First-principles data

At the r2SCAN+rVV10 with HSE06 band edges level, the CaZnF4(001)/BaMg2As2(0001) interface shows a valence band offset E_v(CaZnF4) − E_v(BaMg2As2) of -5.10 eV and a conduction band offset E_c(CaZnF4) − E_c(BaMg2As2) of 1.15 eV.

At the HSE06 level, NiSe2O5 (space group C2/c) shows a calculated minimum direct band gap of 4.50 eV.

At the r2SCAN level, orthorhombic CrMg2BaN4 (space group Pmn21) shows a C44 of 23.6 GPa, a C55 of 56.7 GPa and a C66 of 58.1 GPa.

At the PBEsol with spin–orbit coupling level, W3Mo (space group Immm) shows a T_c assuming an effective Coulomb repulsion μ* of 0.10 of 0.00 K and a T_c assuming an effective Coulomb repulsion μ* of 0.16 of 0.00 K.